{"compound": "Pd7AuAl8", "space_group": "Cm", "method": "AM05", "average DOS within approximately ±0.4 eV of the Fermi level [states/eV per atom]": 0.372}